At the r2SCAN+rVV10 level, NpTlH2F8 [P-1] shows a μ_0M_s of 0.13 T.
According to r2SCAN+rVV10, PbCa4TeSe4 [I4/m] has an electron band mass of 0.44 m_e.
According to r2SCAN, the neutral H interstitial (H_i) in CoRuSrO6 [P312] (simulation box of 27 atoms) has a net magnetic moment of the simulation cell (spin only) of 4 μ_B and a largest on-site spin moment of 1.355 μ_B.
According to r2SCAN+U shifted to the HSE06 gap, SnNiZnO4 [Imma] has a theoretical absorption threshold measured from the band-gap energy of 1.25 eV, a direct absorption onset at α = 10 μm⁻¹ of 4.56 eV, a direct contribution to the absorption coefficient at 589 nm of 0.00 per μm and a theoretical maximum power conversion efficiency of a 0.5 μm thick solar cell from direct absorption of 0.8 %.
According to r2SCAN, Y2AgAuTe [P-6m2] (at 1.5 GPa) has a V/N of 26.0 Å³/atom.
At the r2SCAN level, PtNi3Sr2Ge4 [P-4m2] shows a width of the hyperbolic region of 0.00 eV and a ⟨ε_2^inter⟩ (800–2500 nm) of 39.
At the r2SCAN+U level, Ti2Cr2La2CaO12 [C2] shows a V/N of 11.7 Å³/atom.
According to r2SCAN+rVV10, PdHg2Br8 [C2/m] has an average Bader charge of Hg of 0.72 e, an average Bader charge of Pd of 0.68 e and an average Bader charge of Br of -0.26 e.
According to r2SCAN, AlPt6Ca2B [R-3m] has a bulk modulus B of 147 GPa.
At the r2SCAN level, VPt3 [Pm-3m] shows a vibrational free energy F_vib at T = 50 K of 26 meV atom⁻¹, a vibrational free energy F_vib at T = 100 K of 22 meV atom⁻¹, a vibrational free energy F_vib at T = 200 K of 0.0 meV atom⁻¹, a vibrational free energy F_vib at T = 298 K of -32 meV atom⁻¹, a vibrational free energy F_vib at T = 600 K of -176 meV atom⁻¹ and a vibrational free energy F_vib at T = 1000 K of -426 meV atom⁻¹.
At the r2SCAN+rVV10 level, NbInCsCl6 [C2/c] shows an effective density of states at the valence band edge at 300 K of 2.4e+20 per cm³, a spacing between the uppermost valence band and the next one of like spin of 0.00 eV and an energy spacing ΔE between the α- and β-spin valence-band tops of 1.27 eV.
At the PBEsol level, Zn3Fe3Ru2OsTa3 [Imm2] shows a theoretical bandgap of 0.00 eV.